First-principles data

an independent-particle absorption spectrum (r2SCAN, shifted to HSE06's gap) run on PdSe2O5 [C2/c] finished: calculated absorption onset relative to the band gap = 0.52 eV, refractive-index anisotropy at 589 nm = 0.048, refractive index at 589 nm = 2.09
an independent-particle absorption spectrum (r2SCAN, shifted to HSE06's gap) run on Ca4MgO5 [I4], gap: HSE06, wavelength: 589, thickness: 500 finished: calculated absorption onset relative to the band gap = 0.31 eV, refractive index at 589 nm = 1.83, refractive-index anisotropy at 589 nm = 0.002